{"formula": "PbGeTeSe", "sg": "Cm, monoclinic", "xc": "HSE06 with spin-orbit coupling", "HSE06 spin-splitting energy ΔE at the CBM [meV]": 788, "E_g (HSE06+SOC) [eV]": 0.31, "single-axis spin fraction at the valence band edge in HSE06 [%]": 74, "spin splitting at the top of the valence band with the HSE06 hybrid functional [meV]": 101, "linear-in-k spin-splitting parameter of the valence band edge from HSE06 [eV Å]": 1.92, "E_g^dir − E_g (HSE06+SOC) [eV]": 0.50}
{"formula": "Cs2SrCdBiAs", "sg": "Pmc21, orthorhombic", "xc": "HSE06 with spin-orbit coupling", "HSE06 spin-splitting energy ΔE at the CBM [meV]": 83, "linear spin-splitting coefficient at the conduction band minimum (HSE06) [eV Å]": 2.39, "proportion of Rashba-type spin texture at the CB edge calculated with HSE06 [%]": 70, "HSE06 single-axis weight of the spin polarisation at the bottom of the conduction band [%]": 96, "overall single-axis fraction of the CBM spin texture (HSE06) [%]": 95, "valley splitting Δ_v of the valence band edge at the HSE06 level [meV]": 0.000}